DFT results

PET-OMAD-S (machine-learned potential) predicts that SnZrSe$_4$ (space group No. 82) has a volume of the unit cell (12 atoms) of 363.6 Å³. r2SCAN predicts that Cd$_2$Mg$_2$SSe$_3$ (space group No. 38) has a volume of the conventional unit cell of 425.6 Å³ and a number of formula units Z of 2. LDA gives Ge$_2$N$_2$O (space group No. 36) a cell volume V of 270.6 Å³ and a number of formula units Z of 4. LDA predicts that Sr (space group Im-3m) has a unit cell volume of 95.18 Å³ and a number of atoms in the cell of 2. GFN1-xTB (tight binding) gives CuAg3Br4 (space group Pm-3m) a conventional cell volume (Z = 1) of 191.4 Å³. MACE-MPA-0 (machine-learned potential) predicts that HfTi$_5$N$_6$ (space group No. 2) has a conventional cell volume (12 atoms) of 119.7 Å³ and a volume per atom of 9.973 Å³. rev-vdW-DF2 gives SnBr$_4$ (space group No. 14) a unit cell volume (20 atoms) of 728.7 Å³. PBE gives HfNbN2 (space group P-6m2) a conventional cell volume of 44.79 Å³ and a number of formula units Z of 1. PBEsol predicts that Ni$_3$InSn$_2$ (space group No. 65) has a unit cell volume of 201.4 Å³ and a number of formula units Z of 2. SevenNet-l3i5 (machine-learned potential) gives monoclinic RbAsBr₄ (space group C2, #5) a conventional cell volume of 503.3 Å³ and a number of formula units Z of 2. r2SCAN+rVV10 gives CuCoCr2Te6 (space group P3m1) a unit cell volume (80 atoms) of 1963 Å³ and a volume per atom of 24.54 Å³. r2SCAN gives GeC$_5$ (space group No. 156) a volume of the unit cell (Z = 1) of 46.34 Å³ and a volume per atom of 7.723 Å³. r2SCAN predicts that Cs2AgYI6 (space group P4/mmm) has a volume of the unit cell (10 atoms) of 456.5 Å³. SevenNet-l3i5 (machine-learned potential) predicts that BaSrCu2Sb2 (space group Imm2) has a cell volume of 672.9 Å³ and a number of formula units Z of 4. r2SCAN+rVV10 gives NbSeS (space group No. 160) a unit cell volume (hexagonal axes, Z = 3) of 188.7 Å³. PET-OMAD-S (machine-learned potential) gives BaZn$_2$As$_2$ (space group No. 164) a volume of the unit cell (5 atoms) of 117.5 Å³. PET-OMAD-S (machine-learned potential) predicts that TiTa$_2$C$_2$ (space group No. 15) has a unit cell volume of 249.1 Å³ and a number of formula units Z of 4. PBEsol gives Zr$_2$AuZn (space group No. 69) a unit cell volume (16 atoms) of 292.9 Å³ and a volume per atom of 18.31 Å³. vdW-DF2 gives KAgH$_2$F$_4$ (space group No. 97) a conventional cell volume (Z = 2) of 209.3 Å³ and a volume per atom of 13.08 Å³. r2SCAN gives Ti4WC5 (space group C2/m) a cell volume V of 202.6 Å³ and a number of atoms in the cell of 20. r2SCAN gives Ba$_2$V$_2$Se$_5$ (space group No. 2) a unit cell volume (Z = 2) of 533.2 Å³. r2SCAN gives Mg$_3$RhCu$_2$ (space group No. 164) a conventional cell volume of 89.94 Å³, a number of atoms in the cell of 6 and a volume per atom of 14.99 Å³. PBE+D3(BJ) predicts that SnHfS$_2$Se$_2$ (space group No. 156) has a volume of the conventional unit cell (Z = 1) of 142.4 Å³. r2SCAN+U gives SrCu$_4$F$_{12}$ (space group No. 12) a conventional cell volume (Z = 2) of 446.4 Å³ and a volume per atom of 13.13 Å³.